DFT results

Compound	Space group	Theory	Result
Y₄Se₃S	P4/mmm	r²SCAN+rVV10	unit cell volume 184.1 Å³; number of formula units Z 1; volume per atom 23.01 Å³
AgB₂	P-6m2	PBEsol	volume of the unit cell 33.66 Å³; number of atoms in the cell 3; volume per atom 11.22 Å³